DFT results

MoNiCl6 (space group R-3, no. 148)
functional: r²SCAN+U+rVV10
shear modulus: 29 GPa
Young's modulus: 71 GPa

Al3MgY6 (space group P21/m, no. 11)
functional: r2SCAN meta-GGA
shear modulus: 24.0 GPa
Young's modulus: 62.3 GPa
Poisson ratio: 0.30
density: 4.07 g/cm³
hydrostatic bulk modulus: 51.1 GPa
universal anisotropy index: 2.6

Sc2Zn6Sn3 (space group P-62m)
functional: r2SCAN meta-GGA
shear modulus: 26.8 GPa
Young's modulus: 71.9 GPa
Poisson ratio: 0.34
density: 6.53 g/cm³
hydrostatic bulk modulus: 75.0 GPa
universal anisotropy index: 0.72

MoY6Sb2 (space group P-62m, no. 189)
functional: r²SCAN+rVV10
shear modulus: 38.6 GPa
Young's modulus: 95.9 GPa
Poisson ratio: 0.24
density: 5.80 g/cm³
hydrostatic bulk modulus: 61.1 GPa

SnGa9Mg2 (space group P4/mmm, no. 123)
functional: r2SCAN meta-GGA
shear modulus: 4.7 GPa
Young's modulus: 13.9 GPa
Poisson ratio: 0.46
density: 5.87 g/cm³
hydrostatic bulk modulus: 56.9 GPa
universal anisotropy index: 5.9

C11H4O3S2 (space group P21, no. 4)
functional: r²SCAN+rVV10
shear modulus: 8.2 GPa
Young's modulus: 20.7 GPa
Poisson ratio: 0.26
density: 1.77 g/cm³
hydrostatic bulk modulus: 12.5 GPa
universal anisotropy index: 2.2

VNb3C2As2 (space group P3m1, no. 156)
functional: r2SCAN meta-GGA
shear modulus: 129 GPa
Young's modulus: 322 GPa
Poisson ratio: 0.25
density: 7.61 g/cm³
hydrostatic bulk modulus: 213 GPa
universal anisotropy index: 0.33

MnCa2F6 (space group P42/mnm, no. 136)
functional: r²SCAN+U
shear modulus: 25.5 GPa
Young's modulus: 69.1 GPa
Poisson ratio: 0.35
density: 3.08 g/cm³
hydrostatic bulk modulus: 77.6 GPa
universal anisotropy index: 3.7

Fe4Cu3ErO12 (space group Im-3, no. 204)
functional: r²SCAN+U
shear modulus: 102 GPa
Young's modulus: 263 GPa
Poisson ratio: 0.29
density: 6.46 g/cm³
hydrostatic bulk modulus: 213 GPa
universal anisotropy index: 0.00

Y2Gd2O4TeF2 (space group I4/mmm, no. 139)
functional: r2SCAN meta-GGA
shear modulus: 51 GPa
Young's modulus: 131 GPa

C10H12N2O6SZn (space group C2/c, no. 15)
functional: r²SCAN+rVV10
shear modulus: 8.3 GPa
Young's modulus: 22.1 GPa
Poisson ratio: 0.33
density: 1.91 g/cm³
hydrostatic bulk modulus: 20.5 GPa
universal anisotropy index: 4.5

LiCa3SbO6 (space group R-3c)
functional: r2SCAN meta-GGA
shear modulus: 56.4 GPa
Young's modulus: 142 GPa
Poisson ratio: 0.26
density: 4.16 g/cm³
hydrostatic bulk modulus: 99.4 GPa
universal anisotropy index: 0.38

Al2Mn3Ge (space group C2/m, no. 12)
functional: r2SCAN meta-GGA
shear modulus: 78 GPa
Young's modulus: 188 GPa

Pd3Hf (space group I4/mmm, no. 139)
functional: r2SCAN meta-GGA
shear modulus: 76 GPa
Young's modulus: 202 GPa

BiCu2SbS4 (space group Pmn21)
functional: r²SCAN+rVV10
shear modulus: 29 GPa
Young's modulus: 75 GPa

Sn7TeI12 (space group R-3)
functional: r²SCAN+rVV10
shear modulus: 9 GPa
Young's modulus: 23 GPa